Computed values

- Fe2P2O7·2H2O [P21/c]: r2SCAN+U B0 64 GPa
- monoclinic Fe6O7F5 [C2]: r2SCAN+U B0 131 GPa